Task: estimate the r2SCAN+D3(BJ)-ATM result for Cs2CaZn2S4 (space group C2/m) (+2% uniaxial strain along [010]) (remark: doubtful).
Answer: m_e* 0.51 m₀

Task: estimate the HSE result for Ba3ScUS6 (space group R-3c).
Answer: theoretical band gap 0.71 eV

Task: estimate the r²SCAN result for FeNi3 intermetallic (space group No. 194).
Answer: percent a-axis strain at 1% volumetric strain 0.33 and relative change in cell parameter c (%) for a relative volume change of 1% 0.34

Q: What does r2SCAN+rVV10 give for Mg2SnSe4 (space group Pnma)?
A: The shortest Sn–Se bond length is 2.50 Å and the shortest Mg–Se bond length is 2.67 Å.

Q: What does GGA-PBEsol give for Ti3Rh4Au intermetallic (space group No. 166)?
A: The density of states N(E) averaged over approximately E_F ± 0.4 eV is 0.777 states/eV per atom.

Task: estimate the r²SCAN result for the strontium gallium nitride Sr3GaN3 (space group No. 176).
Answer: vibrational Helmholtz free energy at 50 K 48 meV per atom, vibrational Helmholtz free energy at 100 K 45 meV per atom, vibrational Helmholtz free energy at 200 K 31 meV per atom, vibrational Helmholtz free energy at 298 K 8 meV per atom, vibrational Helmholtz free energy at 600 K -103 meV per atom and vibrational Helmholtz free energy at 1000 K -307 meV per atom

Q: What does r2SCAN with HSE06 band edges give for La on Sr's site in Sr5V3O12F (space group P63/m) (site 4f at 1/3 2/3 0.0) (remark: further charges may be stable)?
A: The ε(1+/0) − E_v is 4.68 eV and the E_c − ε(1+/0) is 0.98 eV.

Q: What does HSE give for a missing selenium atom in indium selenide InSe3 (space group No. 1) (Wyckoff site 1a, x = 0.98, y = 0.73, z = 0.35) (remark: further charges may be stable)?
A: The ε(1+/0) − E_v is 0.26 eV and the E_c − ε(1+/0) is 1.15 eV.

Q: What does r²SCAN give for CaAuGa4 (space group Cmcm)?
A: The Fermi-level density of states g(E_F) in the presence of SOC is 0.22 per eV per atom.

Q: What does r²SCAN give for the yttrium palladium gold germanide Y2Pd3AuGe4 (space group No. 115)?
A: The hyperbolic bandwidth is 0.00 eV and the mean imaginary part of the interband dielectric function from 800 to 2500 nm is 27.

Task: estimate the r2SCAN with HSE06 band edges result for a chromium interstitial in Si (under the most favorable growth conditions for the defect).
Answer: formation energy ΔE_f with the Fermi level at the center of the bandgap 2.37 eV

Task: estimate the r²SCAN result for CrNi5As (space group P4/mmm).
Answer: interband ε_2 at 0.5 eV 68, interband ε_2 at 0.75 eV 45, interband ε_2 at 1 eV 42, interband ε_2 at 1.25 eV 42, interband ε_2 at 1.5 eV 47 and interband ε_2 at 2 eV 28

Task: estimate the PET-OMat-S (machine-learned potential) result for YFeAl4 intermetallic (space group No. 51).
Answer: formation energy per atom -0.45 eV atom⁻¹

Task: estimate the r²SCAN result for the calcium silver tin selenide CaAg2SnSe4 (space group No. 82).
Answer: density 4.842 g cm⁻³, mean nearest-neighbor separation 2.618 Å, a 6.124 Å, cell length c 12.63 Å and average Ca-site bond length (4 nearest neighbors) 2.834 Å

Q: What does SG4 give for the barium strontium indium nitride BaSrIn2N2 (space group No. 74)?
A: The formation energy per atom is -0.39 eV atom⁻¹.

Task: estimate the r²SCAN result for the strontium calcium indium oxide SrCaIn4O8 (space group No. 160).
Answer: E_hull 104 meV per atom, cohesive energy per atom 4.73 eV atom⁻¹ and density 5.78 g cm⁻³

Q: What does r2SCAN+rVV10 give for the calcium lanthanum phosphide CaLa2P2 (space group No. 127) (remark: metallic, and in good metals electrons carry most of the heat)?
A: The Pugh's ratio B/G is 1.58, the longitudinal acoustic velocity is 5.02 km s⁻¹, the shear sound velocity is 2.94 km s⁻¹, the Debye sound velocity v_D is 3.26 km s⁻¹, the θ_Debye is 328 K and the theoretical minimum κ_L is 0.69 W/(m·K).

Q: What does PET-MAD-S 1.6+D3(BJ) (machine-learned potential) give for the magnesium tin telluride Mg2SnTe4 (space group No. 121)?
A: The V/N is 35.1 A^3/atom.

Task: estimate the r2SCAN+rVV10 with HSE06 band edges result for tin-site praseodymium in zirconium tin selenide Zr3Sn2Se8 (space group No. 12) (under the most favorable growth conditions for the defect).
Answer: defect formation energy at the valence band maximum (q = +1) -0.46 eV and defect formation energy at the valence band maximum (q = 0) 0.43 eV

Task: estimate the GGA-PBEsol result for RbLiTeBr4Cl2 (space group No. 5).
Answer: m_e* 1.26 m₀

Task: estimate the r²SCAN result for Y2Pd4GaAl3 intermetallic (space group No. 115).
Answer: mean Bader basin volume V_Bader of Y 16.1 Å³, mean Bader basin volume V_Bader of Pd 27.0 Å³, mean Bader basin volume V_Bader of Ga 16.3 Å³ and mean Bader basin volume V_Bader of Al 9.0 Å³

Q: What does r²SCAN give for the strontium rhodium gallium germanide Sr2Rh4GaGe3 (space group No. 115)?
A: The mean Bader basin volume V_Bader of Sr is 17.3 Å³, the mean Bader basin volume V_Bader of Rh is 21.2 Å³, the mean Bader basin volume V_Bader of Ga is 15.2 Å³ and the mean Bader basin volume V_Bader of Ge is 17.5 Å³.

Task: estimate the r²SCAN result for TaNb4V intermetallic (space group No. 123).
Answer: Drude plasma frequency 5.48 eV, rms Fermi velocity ⟨v_F²⟩^(1/2) 4.06 ×10⁵ m/s, ρ_0λ product 7.36 ×10⁻¹⁶ Ω m², lowest plasma frequency ω_p 4.25 eV, maximum Drude plasma frequency 6.00 eV and resistivity–mean free path product along the best axis 6.08 ×10⁻¹⁶ Ω m²

Q: What does MACE-MPA-0 (machine-learned potential) give for MoMnFeGa intermetallic (space group No. 215)?
A: The aggregate compressional wave velocity V_P is 6.034 km s⁻¹, the transverse elastic wave velocity in the polycrystal is 3.102 km s⁻¹ and the Θ_D (elastic) is 439.1 K.

Task: estimate the r2SCAN+rVV10 result for Ba6Ga2I3Br (space group C2/m).
Answer: theoretical band gap 0.00 eV

Q: What does r²SCAN give for the scandium hafnium nitride Sc4HfN5 (space group No. 166)?
A: The formation energy per atom is -2.17 eV atom⁻¹.

Q: What does r2SCAN+rVV10 give for GdI2Cl (space group No. 12)?
A: The theoretical band gap is 2.55 eV.

Task: estimate the r²SCAN result for the strontium iron nitride Sr8Fe3N8 (space group No. 12).
Answer: elastic stiffness constant C44 35.7 GPa, elastic stiffness constant C55 32.5 GPa, elastic stiffness constant C66 34.8 GPa, elastic stiffness constant C15 6.1 GPa, elastic stiffness constant C25 -2.2 GPa and elastic stiffness constant C35 2.4 GPa

Q: What does r²SCAN give for Tl3Ga9O2S13 (space group No. 174)?
A: The rms thermal displacement of Tl atoms parallel to c at 298 K is 0.205 Å, the root-mean-square displacement of thallium perpendicular to the c axis at 298 K is 0.264 Å, the rms thermal displacement of Ga atoms parallel to c at 298 K is 0.101 Å, the root-mean-square displacement of gallium perpendicular to the c axis at 298 K is 0.104 Å, the rms thermal displacement of O atoms parallel to c at 298 K is 0.132 Å and the root-mean-square displacement of oxygen perpendicular to the c axis at 298 K is 0.097 Å.

Q: What does r²SCAN give for HfMoSn4 intermetallic (space group No. 140)?
A: The interband ε_2 at 0.5 eV is 28, the interband ε_2 at 0.75 eV is 24, the interband ε_2 at 1 eV is 29, the interband ε_2 at 1.25 eV is 45, the interband ε_2 at 1.5 eV is 39 and the interband ε_2 at 2 eV is 25.

Task: estimate the GGA-PBEsol result for WFeCo4Al2 intermetallic (space group No. 166).
Answer: formation energy per atom -0.26 eV atom⁻¹

Task: estimate the r2SCAN+rVV10 result for the rubidium indium neptunium bromide RbIn2NpBr6 (space group No. 146).
Answer: absolute local spin moment on Np including SOC 3.62 μ_B and spin contribution to the total magnetic moment with SOC 3.88 μB per formula unit